DFT results

Formula & Space group & Theory & Remark & Result \\
\hline
LiRh2NiC & P4/mmm & rev-vdW-DF2 & - & volume of the unit cell 59.84 Å³; number of formula units Z 1; volume per atom 11.97 Å³ \\
Sr2SnSb2 & Cmc21 & DFT (PBEsol) & - & cell volume V 668.5 Å³; number of formula units Z 4 \\
orthorhombic CoPS & Pmn2₁ & revTPSS & - & unit-cell volume 79.59 Å³; number of formula units Z 2 \\
Zn3Si2GeN6 & C2/m & DFT-LDA & - & unit-cell volume (24 atoms) 207.8 Å³ \\
Au2Ni3In2 & Cm & DFT (PBE) & - & unit cell volume (Z = 2) 237.2 Å³ \\
monoclinic C₂H₂Cl₄ & P2₁/c & r2SCAN+D3(BJ) & - & unit-cell volume 277.4 Å³; number of formula units Z 2 \\
Pb3Cu8ZnO8 & P2 & r2SCAN+U & - & unit-cell volume 291.4 Å³; number of atoms in the cell 20; volume per atom 14.57 Å³ \\
hexagonal InFeO₃ & - & r2SCAN meta-GGA & not the ground state & cell volume 118.8 Å³; number of formula units Z 2 \\
tetragonal CaTcAsH & P4/nmm & r2SCAN meta-GGA & - & cell volume V (8 atoms) 129.1 Å³ \\
tetragonal Sc₄AlN₅ & I4/mmm & PET-OMAD-S (machine-learned potential) & - & unit cell volume 213.1 Å³; number of formula units Z 2 \\
Co2Ru4Ge2Si & Amm2 & HISS & - & volume of the unit cell 239.0 Å³; number of formula units Z 2 \\
tetragonal CsRbAgBiBr₆ & P4mm & DFT-LDA & - & unit cell volume 339.5 Å³; number of formula units Z 1 \\